First-principles data

[r²SCAN+U] Sr3Fe2O5 (Cmmm): energy of formation = -2.39 eV per atom
[r2SCAN] Mo3Ru2N (P4132): energy of formation = -0.17 eV per atom
[r2SCAN] KCu2VS4 (Ama2): energy of formation = -0.97 eV per atom
[r2SCAN] HfTiAl2 (P4/mmm): energy of formation = -0.41 eV per atom
[r²SCAN+U] MgV0.5Al1.5O4 (I4_1/amd), substitutionally disordered alloy: energy of formation = -3.17 eV per atom
[r²SCAN+rVV10] KTlSe3 (Cmc2_1): energy of formation = -0.62 eV per atom
[LDA] Fe7Pt2Pd5 (P4/mmm) (remark: doubtful: it includes the strain energy of another functional's geometry): energy of formation = -0.01 eV per atom
[r²SCAN+rVV10] Cs4PbO4 (P21/c): energy of formation = -1.43 eV per atom
[r²SCAN+rVV10] K2Tl3GaBr6 (C2/m): energy of formation = -1.19 eV per atom
[PET-OMat-S+D3(BJ) (machine-learned potential)] CsBiS2 (R3m): energy of formation = -0.89 eV per atom
[r2SCAN] Sr23GeNb4O32 (Cm): energy of formation = -2.94 eV per atom
[r²SCAN+rVV10] K4SmHo3Se8 (R-3m): energy of formation = -2.05 eV per atom